calcium ferrite-type CaAl2O4, Al_i by r2SCAN, against HSE06's band edges => trap depth of the deepest defect level, relative to the nearest band edge 2.38 eV
anatase (TiO2), Co_i by r2SCAN, against HSE06's band edges => trap depth of the deepest defect level, relative to the nearest band edge 1.53 eV